2H-MoS2, P-vacancy pair (P_S–Vac_Mo) / DFT-HSE06 (remark: P_S–v_Mo(-1) can rearrange into a lower defect; P_S–v_Mo can rearrange into a lower defect) / binding energy (positive if they attract) (P_S(-1) + v_Mo(0) → P_S–v_Mo(-1)): 1.43 eV
β-Ga2O3 [C2/m], F on O's site next to Fe on Ga's site / DFT-HSE06 / binding energy (positive if they attract) (Fermi level at the host's own trapped hole's level): -0.31 eV / binding energy (positive if they attract) (Fermi level at mid-gap): 0.01 eV / binding energy (positive if they attract) (Fermi level at the conduction band's bottom): 0.75 eV / binding energy (positive if they attract) (between neutral defects): 1.14 eV
zinc-blende GaAs [F-43m], B on Ga's site next to C on As's site / DFT-r2SCAN / binding energy (positive if they attract) (B_Ga(0) + C_As(-1) → B_Ga–C_As(-1)): -0.32 eV
c-Si, Ge-Na pair (Ge_Si–Na_i) / DFT-HSE06 / binding energy (positive if they attract) (Ge_Si(0) + Na_i(+1) → Ge_Si–Na_i(+1)): 0.06 eV
α-Al2O3 [R-3c], C on Al's site next to C on Al's site / DFT-HSE06 (remark: the host may rearrange around C_Al–C_Al(0); C_Al–C_Al(0) may not be converged) / binding energy (positive if they attract) (C_Al(0) + C_Al(0) → C_Al–C_Al(0)): 5.34 eV
monoclinic HfO2 [P21/c], In-La pair (In_Hf–La_Hf) / PBE0 / binding energy (positive if they attract) (In_Hf(-1) + La_Hf(-1) → In_Hf–La_Hf(-2)): -0.09 eV
wurtzite AlN [P63mc], Ga on Al's site next to a vacancy of N / DFT-r2SCAN / binding energy (positive if they attract) (Ga_Al(0) + v_N(+3) → Ga_Al–v_N(+3)): 0.42 eV / binding energy (positive if they attract) (Ga_Al(0) + v_N(+2) → Ga_Al–v_N(+2)): 0.41 eV / binding energy (positive if they attract) (Ga_Al(0) + v_N(+1) → Ga_Al–v_N(+1)): 0.53 eV / binding energy (positive if they attract) (Ga_Al(0) + v_N(0) → Ga_Al–v_N(0)): 0.72 eV / binding energy (positive if they attract) (Ga_Al(0) + v_N(-1) → Ga_Al–v_N(-1)): 1.04 eV / binding energy (positive if they attract) (Ga_Al(0) + v_N(-2) → Ga_Al–v_N(-2)): 1.16 eV
wurtzite GaN [P63mc], As on N's site next to Ge on Ga's site / DFT-HSE06 / binding energy (positive if they attract) (Fermi level at the valence band's top): -0.26 eV / binding energy (positive if they attract) (Fermi level at mid-gap): 0.15 eV / binding energy (positive if they attract) (Fermi level at the conduction band's bottom): 0.15 eV / binding energy (positive if they attract) (between neutral defects): 0.15 eV